DFT results

We ran r2SCAN shifted to the HSE06 gap on Na3PuS4 (#13) and found that its calculated onset above band gap is 0.19 eV, its onset of direct absorption at 10 per μm is 1.25 eV, its direct absorption at 589 nm is 17 per μm and its efficiency of an ideal solar cell 0.5 μm thick by direct absorption is 22.8 %.

We ran r2SCAN meta-GGA on Pd4CuAl5 (#123) and found that its width of hyperbolic range is 0.00 eV and its mean interband ε2 from 800 to 2500 nm is 24.

When Zr6GeAs3P2 (C2/m) is calculated with r2SCAN meta-GGA, the unscreened plasma energy of free electrons is 3.47 eV, the least unscreened plasma energy over polarisations is 2.59 eV, the lowest plasmon is 18.45 eV, the sunlight absorbed by an opaque piece is 47 %, the daylight through a 10 nm film is 30 % and the width of hyperbolic range is 0.00 eV.

When Nb5Mo4Rh (#123) is calculated with r2SCAN meta-GGA, the absorption of a small sphere in water (400 to 700 nm) is 11 μm²/μm³ and the absorption of a small sphere in water (700 to 1350 nm) is 2.9 μm²/μm³.